DFT results

LiFeBr4 (I-4)
functional: r²SCAN0
volume: 31.9 Å³/atom

pyrite-type SiN2, +1.2% uniaxial deformation along [001]
functional: mBEEF
energy relative to the unstrained cell: 2.062 meV/atom
uniaxial stress, positive in tension: 8.268 GPa